Computed values

Q: What does r2SCAN give for Y2RuO5 (No. 62)?
A: The unit cell volume (32 atoms) is 436.2 Å³.

Q: What does HSE06 give for Cs2Zn2AsSb (No. 187)?
A: The unit cell volume is 204.8 Å³ and the number of formula units Z is 1.